Calculated properties

We ran HSE06 hybrid DFT on the cubic InTaF6(100) surface in Fm-3m, cubic (F termination above InTaF4, from the bulk band edges) and found that its surface ionization energy is 7.6 eV.
When the trigonal PbRuTeO6(11-20) surface in P312, trigonal (5.3 Å thick layer) is calculated with HSE03, the surface ionization energy is 6.4 eV.
We ran r2SCAN meta-GGA on the (132) surface of RbPO3 in Cmcm and found that its surface ionization energy is 5.0 eV.
We ran HSE06 hybrid DFT on the orthorhombic Rh2S3(100) surface in Pbcn, orthorhombic (S termination above Rh, from the bulk band edges) and found that its surface ionization energy is 5.6 eV.
We ran DFT-LDA on the tetragonal Li2InSbSe4(100) surface in I-4m2, tetragonal (8.4 Å thick layer) and found that its surface ionization energy is 4.9 eV.
When the (001) surface of Ca5Au2N4 in P4/ncc is calculated with r2SCAN meta-GGA, the surface ionization energy is 2.6 eV.
We ran HSE06 hybrid DFT on the orthorhombic Cu2CdSnSe2S2(100) surface in Fmm2, orthorhombic (Cu2Se2 termination above CdSnS2, from the bulk band edges) and found that its surface ionization energy is 6.2 eV.
When the triclinic LiInNb3Cl9(001) surface in P-1, triclinic (Cl termination above In and Cl, from the bulk band edges) is calculated with HSE06 hybrid DFT, the surface ionization energy is 5.0 eV.
We ran DFT (PBEsol) on the orthorhombic Ca3TaN3(001) surface in Cmcm, orthorhombic (12.7 Å thick layer) and found that its surface ionization energy is 3.2 eV.
We ran DFT-LDA on the orthorhombic CdSiN2(010) surface in Pna21, orthorhombic (10.0 Å thick layer) and found that its surface ionization energy is 6.0 eV.
We ran r²SCAN+rVV10 on the triclinic C9H10CeNO12(010) surface in P-1, triclinic (a half layer of H termination above H, from the bulk band edges) and found that its surface ionization energy is 4.2 eV.
When the huntite CaMg3(CO3)4(11-23) surface (a half layer of O termination above a half layer of C, Ca, a half layer of O, O, O, a half layer of Mg, C, 2 O, 2 O (out of 3 O) and Mg, from the bulk band edges) is calculated with r2SCAN meta-GGA, the surface ionization energy is 7.0 eV.
When the monoclinic Li2SeO4·H2O(10-1) surface in P21, monoclinic (H termination above H, a half layer of O and LiO, from the bulk band edges) is calculated with r2SCAN meta-GGA, the surface ionization energy is 7.1 eV.